Y₂Ni₃GaGe₄ in #115 was studied in DFT (r2SCAN) (remark: metallic, and in good metals electrons carry most of the heat), where its longitudinal sound velocity equals 4.88 km/s, its shear-wave speed cs equals 2.34 km/s, its average acoustic velocity equals 2.63 km/s, its Debye temperature equals 309 K and its minimum lattice contribution to the thermal conductivity equals 0.83 W/(m K).